| Compound | Symmetry | Method | Electrons per atom (filled shells, Sc 3d) | Band centre from the Fermi level (filled shells, Sc 3d) [eV] | Electrons per atom (filled shells, Zr 4d) | Band centre from the Fermi level (filled shells, Zr 4d) [eV] |
|---|---|---|---|---|---|---|
| orthorhombic Sc7Zr | Pmm2 | r2SCAN | 1.8 | -0.93 | 3.3 | -1.00 |